Computed values

The (110) surface of triclinic NiV2O6 in P-1 (O-terminated, with half a plane of O, O, V and V2O2 beneath) was studied in r2SCAN+U, where its surface energy equals 0.57 J/m².

Vac_O^0 in monoclinic Ca2MnSbO6 in P2_1/m (in the oxygen-rich limit, 2e position at fractional coordinates 0.92, 0.25, 0.97) was studied in r2SCAN+U, where its variation of the total magnetic moment equals 2 Bohr magnetons.